Simulation summary

ordered ZnTe0.5Se0.5 in P-4m2, no. 115; PBEsol+D3(BJ); energy of mixing from ZnSe and ZnTe in the F-43m structure: 19.87 meV/atom